Calculated properties

PET-OMAD-S (machine-learned potential) run on MoN2Ti [P63/mmc] finished: volume of the conventional unit cell (Z = 2) = 76.56 Å³, volume per atom = 9.570 Å³
LDA run on cubic BaTiO3 [Pm-3m] finished: volume of the conventional unit cell = 61.72 Å³, number of atoms in the cell = 5
EAM (force field) run on AuCu2Pd3Pt2 [C2/m] finished: volume of the conventional unit cell (16 atoms) = 227.2 Å³, volume per atom = 14.20 Å³
PBEsol run on Pb2HfTiS6 [Amm2] finished: volume of the conventional unit cell (20 atoms) = 470.9 Å³
r2SCAN+rVV10 run on Ba3Sn2Sb4 [C2/c] finished: volume of the conventional unit cell (36 atoms) = 1414 Å³
MEAM (force field) run on MnNi5 [Cmmm] finished: volume of the conventional unit cell = 134.0 Å³, number of formula units Z = 2, volume per atom = 11.17 Å³
r2SCAN run on Ag2AuNi [R3m] finished: volume of the conventional unit cell (hexagonal axes, 12 atoms) = 190.1 Å³
r2SCAN run on Ga5P4Sb [I-4m2] finished: volume of the conventional unit cell = 435.9 Å³, number of formula units Z = 2